r2SCAN+rVV10 with HSE06 band edges gives orthorhombic Sc2Te3 (001) on monoclinic BaBiO3 (10-1) a valence offset (film less substrate) of 0.79 eV and a conduction offset (film less substrate) of 0.53 eV. r2SCAN+rVV10 with HSE06 band edges predicts that cubic Xe (111) on rhombohedral InGaZnO4 (11-20) has a valence offset (film less substrate) of -1.36 eV and a conduction offset (film less substrate) of 2.62 eV. r2SCAN+rVV10 with HSE06 band edges gives monoclinic Li3TaO4 (001) on cubic Si (100) a valence offset (film less substrate) of -4.42 eV and a conduction offset (film less substrate) of 0.62 eV. r2SCAN+rVV10 with HSE06 band edges gives cubic GeTe (100) on orthorhombic In4Se3 (010) a valence offset (film less substrate) of 0.58 eV and a conduction offset (film less substrate) of 0.24 eV.